At the r2SCAN level, FeCo3C2 [Pm] shows a net magnetic moment of 0.00 μB/formula unit.

At the PBE+U level, Li4RuMnO6 [C2] (remark: another spin order may be lower) shows a total magnetic moment of 1.00 μB per formula unit.

At the r2SCAN+rVV10 level, Mg3Si2Se6 [P-31c] shows a total spin moment per formula unit of 0.00 μB.

At the r2SCAN level, Cd3SeS2 [Imm2] shows a magnetic moment of 0.00 μB/formula unit.

According to r2SCAN+U, SrMgFe(PO4)2 [P-1] has a total spin moment of 0.00 μB/formula unit.

At the PBE level, Mn6AlSi [Pm-3] (remark: doubtful; another spin order may be lower) shows a total spin moment per formula unit of 2.90 μB.

According to PBE0, DyFeO3 orthoferrite (remark: in its own antiferromagnetic order; 4f moments left out) has a total magnetic moment of 0.00 μB per formula unit.

According to r2SCAN, CdB2O4 [P63] has a net moment m per formula unit of 0.00 μ_B.

At the r2SCAN+rVV10 level, L10 GaMn (remark: not the ground state; doubtful: it relaxed to a cell whose proportions differ from the given one's by over 8%) shows a magnetic moment per formula unit of 0.00 μB.

According to LDA, CrZrCN [R3m] (remark: not the ground state) has a magnetic moment per formula unit of 2.03 μB.

According to r2SCAN, Li3AlP2 [Cmce] has a total spin moment per formula unit of 0.00 μB.

According to HSE06, In3GaO6 [R-3] has a total spin moment per formula unit of 0.00 μB.